Computed values

Calculations on NiYBaF<sub>7</sub> (space group C2/c) with PBE+U (remark: another spin order may be lower) yield a magnetic moment of 2.0 μB per formula unit.

Calculations on Zr<sub>3</sub>C<sub>2</sub>Bi (space group P6<sub>3</sub>/mmc) with r2SCAN+rVV10 yield a total magnetic moment per formula unit of 0.00 μB.

Calculations on OF<sub>2</sub> (space group Pnma) with HSE06+D3 yield a total spin moment per formula unit of 0.00 μB.

Calculations on Th<sub>2</sub>SbI<sub>2</sub> (space group R-3m) with DFT (r2SCAN) yield a net magnetic moment of 0.00 μB/formula unit.

Calculations on MoLuCS (space group P6<sub>3</sub>mc) with DFT (PBE) yield a net magnetic moment of 0.00 μB/formula unit.

Calculations on CoRuRh2Ir4 (space group P2/m) with DFT (r2SCAN) yield a total magnetic moment of 0.00 μB/formula unit.

With DFT (r2SCAN), we obtain for ScBO3 (space group C2/c) a magnetic moment of 0.00 μB per formula unit.

With DFT (PBE), we obtain for A15 Mo<sub>3</sub>Si (space group Pm-3n) a magnetic moment of 0.00 μB per formula unit.

With DFT (PBEsol), we obtain for TiMnO<sub>3</sub>-II a total magnetic moment of 0.00 μB per formula unit.

With DFT (r2SCAN), we obtain for PdF2 (space group R-3m) a total spin moment of 2.00 μB per formula unit.

Calculations on Ba2AuGa (space group R3m) with DFT (r2SCAN) yield a total magnetic moment of 0.00 μB per formula unit.

With r2SCANh, we obtain for scheelite SrWO4 (space group I41/a) a net magnetic moment of 0.00 μB/formula unit.